Calculations on Bi3Sr5O12 [P-1, triclinic] with r²SCAN (remark: metallic, and in good metals electrons carry most of the heat) yield a Pugh ratio (K/G) of 2.07, a longitudinal acoustic velocity of 5.22 km s⁻¹, a shear wave velocity of 2.83 km s⁻¹, an average speed of sound of 3.16 km s⁻¹, a Debye temperature (Θ_D) of 378 K and an amorphous limit of the lattice thermal conductivity of 0.98 W/(m K).
With r2SCAN+rVV10, we obtain for BaZr4S8 [R-3m] (remark: metallic, and in good metals electrons carry most of the heat) a Pugh ratio (K/G) of 1.59, a longitudinal acoustic velocity of 4.67 km s⁻¹, a shear wave velocity of 2.73 km s⁻¹, an average speed of sound of 3.03 km s⁻¹, a Debye temperature (Θ_D) of 302 K and an amorphous limit of the lattice thermal conductivity of 0.63 W/(m K).
Calculations on W4VSe10 [R3m, rhombohedral] with r2SCAN+rVV10 yield a Pugh ratio (K/G) of 1.49, a longitudinal acoustic velocity of 3.35 km s⁻¹, a shear wave velocity of 2.00 km s⁻¹, an average speed of sound of 2.21 km s⁻¹, a Debye temperature (Θ_D) of 240 K and an amorphous limit of the lattice thermal conductivity of 0.54 W/(m K).
With r²SCAN, we obtain for CuFeSb4 [P2/m, monoclinic] (remark: metallic, and in good metals electrons carry most of the heat) a Pugh ratio (K/G) of 2.25, a longitudinal acoustic velocity of 3.76 km s⁻¹, a shear wave velocity of 1.99 km s⁻¹, an average speed of sound of 2.22 km s⁻¹, a Debye temperature (Θ_D) of 235 K and an amorphous limit of the lattice thermal conductivity of 0.54 W/(m K).
Calculations on Zn4Rh2La3 [C2/m, monoclinic] with r²SCAN (remark: metallic, and in good metals electrons carry most of the heat) yield a Pugh ratio (K/G) of 4.50, a longitudinal acoustic velocity of 3.45 km s⁻¹, a shear wave velocity of 1.43 km s⁻¹, an average speed of sound of 1.61 km s⁻¹, a Debye temperature (Θ_D) of 171 K and an amorphous limit of the lattice thermal conductivity of 0.44 W/(m K).
With r²SCAN, we obtain for Au4CaSi2 [Cmmm, orthorhombic] (remark: metallic, and in good metals electrons carry most of the heat) a Pugh ratio (K/G) of 4.00, a longitudinal acoustic velocity of 3.50 km s⁻¹, a shear wave velocity of 1.52 km s⁻¹, an average speed of sound of 1.71 km s⁻¹, a Debye temperature (Θ_D) of 193 K and an amorphous limit of the lattice thermal conductivity of 0.52 W/(m K).
Calculations on Pt5MnSc4 [P4/mmm, tetragonal] with r²SCAN (remark: metallic, and in good metals electrons carry most of the heat) yield a Pugh ratio (K/G) of 3.43, a longitudinal acoustic velocity of 4.28 km s⁻¹, a shear wave velocity of 1.96 km s⁻¹, an average speed of sound of 2.21 km s⁻¹, a Debye temperature (Θ_D) of 255 K and an amorphous limit of the lattice thermal conductivity of 0.69 W/(m K).
With r2SCAN+U, we obtain for chromium(III) sulfate [R-3, rhombohedral] a Pugh ratio (K/G) of 1.41, a longitudinal acoustic velocity of 6.35 km s⁻¹, a shear wave velocity of 3.84 km s⁻¹, an average speed of sound of 4.24 km s⁻¹, a Debye temperature (Θ_D) of 545 K and an amorphous limit of the lattice thermal conductivity of 1.5 W/(m K).
Calculations on Sn4SrSe8 [R-3m, rhombohedral] with r2SCAN+rVV10 (remark: metallic, and in good metals electrons carry most of the heat) yield a Pugh ratio (K/G) of 1.69, a longitudinal acoustic velocity of 3.11 km s⁻¹, a shear wave velocity of 1.79 km s⁻¹, an average speed of sound of 1.98 km s⁻¹, a Debye temperature (Θ_D) of 189 K and an amorphous limit of the lattice thermal conductivity of 0.38 W/(m K).
With r²SCAN, we obtain for NiCo8 [I4/mmm, tetragonal] (remark: metallic, and in good metals electrons carry most of the heat) a Pugh ratio (K/G) of 1.98, a longitudinal acoustic velocity of 6.15 km s⁻¹, a shear wave velocity of 3.38 km s⁻¹, an average speed of sound of 3.77 km s⁻¹, a Debye temperature (Θ_D) of 507 K and an amorphous limit of the lattice thermal conductivity of 1.5 W/(m K).
With r²SCAN, we obtain for Zn3Au2Cu [Cmmm, orthorhombic] (remark: metallic, and in good metals electrons carry most of the heat) a Pugh ratio (K/G) of 4.54, a longitudinal acoustic velocity of 3.75 km s⁻¹, a shear wave velocity of 1.55 km s⁻¹, an average speed of sound of 1.75 km s⁻¹, a Debye temperature (Θ_D) of 213 K and an amorphous limit of the lattice thermal conductivity of 0.64 W/(m K).
Calculations on barium hexafluorosilicate [Fm-3m, cubic] with r²SCAN yield a Pugh ratio (K/G) of 2.92, a longitudinal acoustic velocity of 4.88 km s⁻¹, a shear wave velocity of 2.37 km s⁻¹, an average speed of sound of 2.66 km s⁻¹, a Debye temperature (Θ_D) of 293 K and an amorphous limit of the lattice thermal conductivity of 0.73 W/(m K).